Simulation summary

According to HSE06, TlScO3 [R-3] has a volume of the conventional unit cell (hexagonal axes, 30 atoms) of 385.5 Å³.

According to MACE-MPA-0 (machine-learned potential), wurtzite SiGe has a unit cell volume of 87.48 Å³, a number of atoms in the cell of 4 and a volume per atom of 21.87 Å³.

At the PBE level, tetragonal MnAl [P4/nmm] shows a unit cell volume (Z = 2) of 50.36 Å³.

At the r²SCAN+rVV10 level, orthorhombic ScBN$_{2}$ [Aem2] shows a cell volume V of 155.7 Å³, a number of formula units Z of 4 and a volume per atom of 9.734 Å³.

At the r²SCAN+rVV10 level, monoclinic K$_{2}$U$_{2}$HfS$_{6}$ [C2/m] shows a volume of the unit cell (22 atoms) of 600.8 Å³ and a volume per atom of 27.31 Å³.

At the PBEsol level, trigonal Ag$_{2}$Co$_{2}$TiSe$_{6}$ [P-31m] shows a unit cell volume (Z = 1) of 212.1 Å³.

According to r²SCAN+rVV10, KAsH2 [P21/m] has a unit cell volume of 164.8 Å³, a number of formula units Z of 2 and a volume per atom of 20.60 Å³.

At the HSE06+D3 level, BiZnPTe [R-3m] shows a unit cell volume (hexagonal axes) of 617.8 Å³, a number of formula units Z of 6 and a volume per atom of 25.74 Å³.

At the r2SCAN level, α-alane (AlH$_{3}$) shows a conventional cell volume (hexagonal axes, Z = 6) of 200.2 Å³.

According to LAK, tetragonal W$_{3}$MoO$_{12}$ [I4mm] has a unit cell volume of 457.1 Å³ and a number of atoms in the cell of 32.

According to r2SCAN, hexagonal V$_{4}$AuCuC$_{2}$ [P-6m2] has a conventional cell volume of 94.78 Å³ and a number of formula units Z of 1.

At the PBE level, C40 MoSi$_{2}$ shows a unit cell volume of 122.1 Å³ and a number of atoms in the cell of 9.

According to MACE-MPA-0 (machine-learned potential), orthorhombic Sc$_{3}$Ga$_{2}$N$_{5}$ [Immm] has a unit cell volume of 215.8 Å³, a number of atoms in the cell of 20 and a volume per atom of 10.79 Å³.

According to r²SCAN+U, triclinic Hg$_{2}$Ni$_{3}$F$_{15}$ [P1] has a unit cell volume (Z = 1) of 248.8 Å³.

According to r2SCAN, rhombohedral BiAlF$_{6}$ [R-3] has a conventional cell volume (hexagonal axes) of 332.1 Å³, a number of formula units Z of 3 and a volume per atom of 13.84 Å³.

At the r2SCAN level, tetragonal AgCu$_{2}$TaSe$_{4}$ [P-42m] shows a unit cell volume (Z = 1) of 199.7 Å³.

According to PET-OMAD-S (machine-learned potential), SrSc2ZrO6 [P-3m1] has a conventional cell volume of 134.2 Å³, a number of formula units Z of 1 and a volume per atom of 13.42 Å³.

According to PET-OMat-S (machine-learned potential), NaLiTiF6 [P312] has a volume of the conventional unit cell of 108.2 Å³ and a number of formula units Z of 1.

According to r2SCAN, hexagonal CsY$_{3}$Zn$_{4}$Te$_{2}$ [P-6m2] has a unit cell volume of 276.6 Å³, a number of atoms in the cell of 10 and a volume per atom of 27.66 Å³.

At the LDA level, SrCaAuBi [F-43m] shows a unit cell volume (16 atoms) of 432.5 Å³.

According to PBE, rhombohedral AuSbTe$_{2}$ [R-3m] has a volume of the conventional unit cell (hexagonal axes) of 333.6 Å³ and a number of formula units Z of 3.

At the BLYP level, rhombohedral BaTiO$_{3}$ shows a cell volume V (hexagonal axes, Z = 3) of 211.8 Å³ and a volume per atom of 14.12 Å³.

At the r²SCANh level, Ag15CuTa15NbO48 [P1] shows a conventional cell volume of 961.6 Å³ and a number of atoms in the cell of 80.

At the SG4 level, monoclinic RbBr$_{2}$ [C2/m] shows a volume of the conventional unit cell (12 atoms) of 495.9 Å³ and a volume per atom of 41.32 Å³.

According to PBEsol, orthorhombic V$_{2}$Al$_{5}$Fe [Cmmm] has a cell volume V (Z = 2) of 225.2 Å³.

According to r²SCAN+D3(BJ), ZnSe [P6222] has a unit-cell volume (6 atoms) of 121.4 Å³.

According to r2SCAN, orthorhombic Li$_{4}$SnS$_{4}$ [I222] has a cell volume V (Z = 2) of 368.3 Å³.

According to Stillinger-Weber (force field), orthorhombic Cd$_{2}$Zn$_{5}$HgS$_{2}$Te$_{6}$ [Amm2] has a unit-cell volume of 895.0 Å³, a number of atoms in the cell of 32 and a volume per atom of 27.97 Å³.

At the PET-OMat-S (machine-learned potential) level, rhombohedral AuCrTe$_{2}$ [R-3m] shows a cell volume (hexagonal axes, 12 atoms) of 344.3 Å³.

At the PBEsol level, CaTiO3 [R3m] shows a volume of the unit cell (hexagonal axes, 15 atoms) of 172.4 Å³.

At the PBEsol level, monoclinic B$_{2}$NAs [Cm] shows a unit cell volume of 242.7 Å³ and a number of atoms in the cell of 24.

According to PET-OMat-S (machine-learned potential), orthorhombic Ni$_{3}$Fe$_{2}$Co$_{2}$ [Imm2] has a volume of the unit cell of 154.7 Å³ and a number of formula units Z of 2.